Calculated properties

1. alpha-bismuth tantalate: r2SCAN net moment 0.00 μB per formula unit
2. MnWO4 [P-1]: BEEF-vdW (remark: not the ground state) net moment per formula unit 5.00 μB
3. hexagonal AlCoTi [P-62m, hexagonal]: LDA net magnetic moment per formula unit 0.07 μB
4. orthorhombic BeZnO$_{2}$ [Pna2$_{1}$, orthorhombic]: r²SCANh net moment 0.00 μB per formula unit
5. cubic GaIn$_{3}$Mn$_{8}$Fe$_{4}$ [Pm-3m, cubic]: PBEsol (remark: another spin order may be lower) net magnetic moment 30.40 μB per formula unit
6. trigonal CoYI [P-3m1, trigonal]: r²SCAN+rVV10 (remark: the magnetic order is undecided) total magnetic moment per formula unit 1.09 μB
7. rhombohedral Ti$_{2}$Li$_{3}$KF$_{12}$ [R-3c, rhombohedral]: r2SCAN total magnetic moment 0.00 μB/formula unit
8. rhombohedral GeSi$_{2}$ [R-3, rhombohedral]: HSE06+D3 magnetic moment per formula unit 0.00 μB
9. rhombohedral barium sulfite (BaSO$_{3}$) [R3m, rhombohedral]: r2SCAN magnetic moment per formula unit 0.00 μB
10. KTlRuF6 [F-43m]: WC (remark: another spin order may be lower) net magnetic moment 2.00 μB/formula unit
11. monoclinic hafnium(IV) nitride (Hf$_{3}$N$_{4}$) [C2/m, monoclinic]: r2SCAN total spin moment per formula unit 0.00 μB
12. Ca26ZrC27Se9 [P-6m2]: B3LYP magnetic moment 0.00 μB/formula unit